Q: What does r2SCAN+rVV10, for the best-conducting or the mean polarisation give for tetragonal Mg-Co-Ga compound MgCoGa2 [I4/mmm, #139] (remark: above a zero of ε1 at 0.90 eV that is too damped to count)?
A: The energy of the first plasmon for the polarisation of highest conductivity or averaged over polarisations is 15.11 eV.

Task: estimate the r2SCAN, for the best-conducting or the mean polarisation result for tetragonal thorium technetium silicide ThTc2Si2 [I4/mmm, #139] (remark: above a zero of ε1 at 1.99 eV that is too damped to count).
Answer: energy of the first plasmon for the polarisation of highest conductivity or averaged over polarisations 6.37 eV

Task: estimate the r2SCAN, for the best-conducting or the mean polarisation result for orthorhombic thallium tin telluride TlSn3Te4 [Cmmm, #65] (remark: above a zero of ε1 at 0.79 eV that is too damped to count).
Answer: energy of the first plasmon for the polarisation of highest conductivity or averaged over polarisations 14.52 eV

Task: estimate the r2SCAN, for the best-conducting or the mean polarisation result for MgNiSn [F-43m] (remark: above a zero of ε1 at 2.86 eV that is too damped to count).
Answer: energy of the first plasmon for the polarisation of highest conductivity or averaged over polarisations 14.39 eV

Task: estimate the r2SCAN, for the best-conducting or the mean polarisation result for HfCoGa5 [P4/mmm] (remark: above a zero of ε1 at 2.00 eV that is too damped to count).
Answer: energy of the first plasmon for the polarisation of highest conductivity or averaged over polarisations 15.47 eV